With r²SCAN, we obtain for BaWO3F2 (P21/c, monoclinic) a cell volume (28 atoms) of 460.9 Å³ and a volume per atom of 16.46 Å³.
With HSE06, we obtain for Ba2Ag (I4/mmm, tetragonal) a unit cell volume of 270.7 Å³, a number of atoms in the cell of 6 and a volume per atom of 45.12 Å³.
Calculations on ordered Cd0.25Hg0.75S0.625Se0.375 (P3m1, trigonal) with PET-OMat-S+D3(BJ) (machine-learned potential) yield a cell volume (16 atoms) of 433.0 Å³ and a volume per atom of 27.06 Å³.
Calculations on YZn2Al (Amm2, orthorhombic) with r²SCAN yield a unit cell volume of 295.4 Å³ and a number of atoms in the cell of 16.
Calculations on cerium oxychloride (P4/nmm, tetragonal) with r2SCAN+rVV10 yield a cell volume of 112.4 Å³ and a number of atoms in the cell of 6.
With HSE06+D3, we obtain for Sn3Zr2SSe9 (P3m1, trigonal) a volume of the unit cell of 389.9 Å³ and a number of formula units Z of 1.
Calculations on ZrTi2PtSi4 (Pm) with PBEsol yield a unit-cell volume of 122.9 Å³ and a number of atoms in the cell of 8.
Calculations on orthorhombic zinc silicon nitride with RPBE yield a volume of the conventional unit cell of 172.6 Å³, a number of formula units Z of 4 and a volume per atom of 10.79 Å³.
Calculations on KSrP (Pnma, orthorhombic) with HSE06 yield a volume of the conventional unit cell of 383.9 Å³, a number of atoms in the cell of 12 and a volume per atom of 31.99 Å³.
Calculations on HfTaNbTiO8 (Cmm2, orthorhombic) with TPSS yield a unit-cell volume of 286.3 Å³ and a number of formula units Z of 2.
Calculations on ordered Sn2PbS1.5Te1.5 (P3m1, trigonal) with r²SCAN yield a conventional cell volume of 347.4 Å³ and a number of atoms in the cell of 12.
Calculations on ErIrSi3 (I4mm, tetragonal) with r²SCAN yield a volume of the unit cell of 169.9 Å³ and a number of atoms in the cell of 10.